Simulation summary

r2SCAN+rVV10 predicts that the cubic VTcTe(331) surface (space group #216) (remark: may be polar) has a γ_surf of 1.5 J m-2.

SCAN+rVV10 predicts that the (001) surface of ZrCrB (space group P4/nmm) (6.7 Å film) has a γ_surf of 2.0 J m-2.

r²SCAN predicts that the (13-1) surface of Y6Te2S (space group P21/c) has a γ_surf of 0.9 J m-2.

r²SCAN gives the (001) surface of Hf4TaNbAl2 (space group Amm2) a γ_surf of 2.1 J m-2.

r²SCAN predicts that the cubic CoCuAl2(331) surface (space group #225) has a γ_surf of 1.7 J m-2.

r²SCAN gives the tetragonal HoTi2Ga4(100) surface (space group #139) (2 Ga termination above HoTi2) a γ_surf of 1.7 J m-2.

r2SCAN+rVV10 gives the (101) surface of PrSbTe (space group P4/nmm) (ending in Te over Sb) a γ_surf of 0.8 J m-2.

r2SCAN+rVV10 gives the orthorhombic HfPd5(131) surface (space group #65) a γ_surf of 2.0 J m-2.

r²SCAN gives the monoclinic KBaTi4Si8O24(001) surface (space group #12) a γ_surf of 0.3 J m-2.

r²SCAN gives the (701) surface of LaMg4Ag2 (space group P42/mnm) a γ_surf of 0.9 J m-2.

r2SCAN+rVV10 predicts that the (210) surface of pyrite-type MgTe2 (space group Pa-3) (ending in half a plane of Mg over Te) has a γ_surf of 0.6 J m-2.

r²SCAN gives the orthorhombic Y3Zn4Si4(011) surface (space group #71) a γ_surf of 1.0 J m-2.